Computed values

We ran r²SCAN+rVV10 with HSE06 band edges on Va_{Se} in InGeSe (R3̄m, #166) (growth conditions giving the lowest defect formation energy) and found that its formation energy with Fermi level at valence band top (charge +2) is 1.95 eV, its formation energy with Fermi level at valence band top (charge +1) is 1.67 eV, its formation energy with Fermi level at valence band top (charge 0) is 1.29 eV, its formation energy with Fermi level at valence band top (charge -1) is 2.02 eV and its formation energy with Fermi level at valence band top (charge -2) is 3.03 eV.
We ran r²SCAN+rVV10 on hexagonal Zr(0001)/monoclinic Y₂Si₂O₇(110) and found that its shortest distance across is 2.21 Å and its interface dipole is 1.87 eV.
When La₆MnGe₂S₁₄ (P3, #143) is calculated with DFT (r2SCAN), the highest phonon frequency is 434 cm-1, the highest longitudinal phonon frequency at gamma is 434 cm-1, the mean phonon frequency is 191 cm-1, the Debye temperature of the mean phonon frequency is 366 K, the widest phonon gap is 58 cm-1 and the zero point energy is 35.5 meV/atom.
We ran DFT (r2SCAN) on BaAu₂GeS₄ (C222₁, #20) and found that its density is 6.09 g/cm³, its energy above competing phases is -9 meV/atom and its cohesive energy is 3.96 eV/atom.
We ran Boltzmann equation in r²SCAN, with Br's mass set to 35.5 on NaMgBrCl₂ (Pnma, #62) (temperature: 300, mass of: Br, mass: 35.5) and found that its share of the lattice thermal conductivity that is tunnelling between modes at 300 K by the Boltzmann equation in r2SCAN, with one element's mass changed is 30.00 %, its share of the heat-carrying phonons' scattering that is by four-phonon collisions at 300 K by the Boltzmann equation in r2SCAN, with one element's mass changed is 14.0 %, its free path beyond which half of the heat is carried at 300 K by the Boltzmann equation in r2SCAN, with one element's mass changed is 8.5 nm, its lattice thermal conductivity along a at 300 K by the Boltzmann equation in r2SCAN, with one element's mass changed is 1.53 W/(m K), its lattice thermal conductivity along b at 300 K by the Boltzmann equation in r2SCAN, with one element's mass changed is 1.38 W/(m K) and its lattice thermal conductivity along c at 300 K by the Boltzmann equation in r2SCAN, with one element's mass changed is 1.34 W/(m K).
We ran r²SCAN+SOC on electrons in Ba3WO6 (Fm-3m) and found that its Seebeck coefficient at 900 K (doping 1e+18 per cm³) is -711 μV/K, its Seebeck coefficient at 900 K (doping 1e+19 per cm³) is -513 μV/K, its Seebeck coefficient at 900 K (doping 1e+20 per cm³) is -317 μV/K and its Seebeck coefficient at 900 K (doping 1e+21 per cm³) is -138 μV/K.
We ran r²SCAN+rVV10 on body-centered cubic Ta(110)/orthorhombic TiGe₂(010) and found that its work of separation is 3.69 J/m², its shortest distance across is 2.55 Å and its contact potential is 0.20 eV.
When GeSi₇O₁₆ (P3₁21, #152) is calculated with r²SCAN+SOC, the valence spin splitting is 0.00 meV and the conduction spin splitting is 0.00 meV.
When Tb₆CrBiTe (P6̄, #174) is calculated with DFT (r2SCAN) (remark: 4f moments left out), the net magnetic moment is 0.12 μB/atom.
When PbCu₁₅ZnGa₈Al₇Te₃₂ (P4̄, #81) is calculated with HSEsol, the formation energy is -0.42 eV/atom.
When LiPd₄HgP (P4/mmm, #123) is calculated with DFT (r2SCAN), the plasma frequency is 4.10 eV, the rms Fermi velocity is 6.61 ×10⁵ m/s, the resistivity times mean free path is 20.8 ×10⁻¹⁶ Ω m², the lowest plasma frequency is 3.81 eV, the highest plasma frequency is 4.61 eV and the resistivity times mean free path along best axis is 16.2 ×10⁻¹⁶ Ω m².
We ran DFT (r2SCAN) on hexagonal BaVS3 (P63/mmc) and found that its calculated band gap is 0.00 eV.
We ran DFT-PBEsol on Ta₄Zr₂C₃ (P3m1, #156) and found that its lowest optical phonon at the zone centre (negative if imaginary) is -38.72 cm⁻¹.
When MgPt4Ga2Al (R-3m) is calculated with DFT (r2SCAN), the elastic constant (C11) is 271 GPa, the elastic constant (C12) is 158 GPa, the elastic constant (C13) is 110 GPa, the elastic constant (C33) is 143 GPa, the elastic constant (C44) is 38.8 GPa and the elastic constant (C14) is -7.5 GPa.
We ran DFT (r2SCAN) on C49 TiGe₂ and found that its net magnetic moment is 0.00 μB/atom.
We ran DFT (r2SCAN) on Y₂Rh₅AgGe₂ (P4/mbm, #127) and found that its unscreened plasma energy of free electrons is 3.49 eV, its least unscreened plasma energy over polarisations is 2.85 eV, its lowest plasmon is 12.49 eV, its plasmonic quality −ε1/ε2 at 633 nm is 0.17, its sunlight absorbed by an opaque piece is 43 % and its daylight through a 10 nm film is 24 %.
When rhombohedral BiAlO₃ (R3c, #161) is calculated with DFT (r2SCAN), the electron Frohlich coupling is 1.55, the electron polaron binding is 97 meV, the electron polaron mass is 0.51 m_e, the hole Frohlich coupling is 3.82, the hole polaron binding is 248 meV and the hole polaron mass is 5.7 m_e.
When Pd₃Au₂Al₄ (C2/m, #12) is calculated with DFT (r2SCAN), the permittivity at 633 nm (ε1) is -4.2 and the permittivity at 633 nm (ε2) is 5.9.
We ran HSE06+BSE on orthorhombic tridymite (SiO₂) (C222₁, #20) (+0.8% equibiaxial strain in (010)) and found that its binding energy of the lowest direct exciton is 1.382 eV and its refractive index at 589 nm with excitons is 1.531. Experimentally, unstrained SiO2 (quartz, P3121) has a refractive index of 1.553 (at 589.3 nm, 293 K). Experimentally, unstrained SiO2 (α-quartz, P3121) has an exciton binding energy of 0.6 eV (single crystal, approximate, absorption edge minus first exciton peak).
We ran r²SCAN+rVV10 with HSE06 band edges on Va_{Se} in TlRe₃Se₄Cl₂ (P1̄, #2) (Wyckoff 2i, x = 0.46, y = 0.86, z = 0.9, growth conditions giving the defect its lowest formation energy) and found that its formation energy with Fermi level at valence band top (charge +2) is 1.40 eV, its formation energy with Fermi level at valence band top (charge +1) is 1.31 eV and its formation energy with Fermi level at valence band top (charge 0) is 1.73 eV.
We ran r²SCAN+U on Sr₃CuFe₂O₈ (Pmm2, #25) (for T = 300 K) (remark: metallic, and in good metals electrons carry most of the heat; the lattice part leaves out scattering by electrons, so may be too high) and found that its lattice thermal conductivity within one 100 nm grain (a) is 3.1 W/(m K), its lattice thermal conductivity within one 100 nm grain (b) is 1.5 W/(m K) and its lattice thermal conductivity within one 100 nm grain (c) is 2.6 W/(m K).
We ran AM05 on K₂NaLuF₆ (I4/m, #87) and found that its calculated band gap is 5.76 eV.
When a neutral Rh vacancy in Rh3Bi2Se2 (C2/m) (site 4g at 0 0.24 0, Rh-rich) is calculated with DFT (r2SCAN), the formation energy is 0.71 eV.
When C10H10ClN3O2S (Cc) is calculated with r²SCAN+rVV10, the electrons per atom (filled shells, C 2p) is 2.8, the band centre from the valence band top (filled shells, C 2p) is -4.49 eV, the electrons per atom (filled shells, H 1s) is 0.6, the band centre from the valence band top (filled shells, H 1s) is -5.45 eV, the electrons per atom (filled shells, O 2p) is 4.8 and the band centre from the valence band top (filled shells, O 2p) is -3.28 eV.
When LaTaO4 (Pbcm) is calculated with DD-r²SCANH with spin-orbit coupling, the calculated band gap is 4.86 eV.
We ran r²SCAN+rVV10 on Va_{B}⁰ in Cs₃BP₂ (C2/c, #15) (under boron-rich conditions) and found that its formation energy is 1.19 eV.
When In₅BSb₆ (C222, #21) is calculated with DFT (r2SCAN), the density is 5.727 g/cm³, the mean distance to the nearest neighbour is 2.628 Å, the lattice constant a is 6.335 Å, the lattice constant b is 18.97 Å, the lattice constant c is 6.348 Å and the mean distance from the B site to its 4 nearest neighbours is 2.358 Å.
When BeB2 (Cmcm) is calculated with DFT (r2SCAN), the density is 2.21 g/cm³, the cohesive energy is 5.50 eV/atom and the states at Fermi level is 0.076 per eV per atom. As measured, BeB2 (hexagonal, P6/mmm) has a density of 2.42 g/cm³ (theoretical density).
We ran DFT (r2SCAN) on Fe₂CoPt (P4/mmm, #123) and found that its net magnetic moment is 0.00 μB/atom.
We ran PBEsol+D3(BJ) on Au₃Cu₁₃ (Amm2, #38) and found that its density of states within about 0.4 eV of the Fermi level is 0.295 states/eV per atom.
We ran DFT (r2SCAN) on EuZrSi₃O₉ (P6̄c2, #188) and found that its electrons per atom (filled shells, Eu 5d) is 0.6, its band centre from the valence band top (filled shells, Eu 5d) is -6.71 eV, its electrons per atom (filled shells, Eu 4f) is 7.0, its band centre from the valence band top (filled shells, Eu 4f) is -0.09 eV, its electrons per atom (filled shells, Zr 4d) is 1.7 and its band centre from the valence band top (filled shells, Zr 4d) is -7.51 eV.
When Ti3GeO8 (P-43m) is calculated with hybrid DFT (HSE06), the calculated least direct gap is 3.97 eV and the calculated band gap with spin-orbit coupling is 3.88 eV.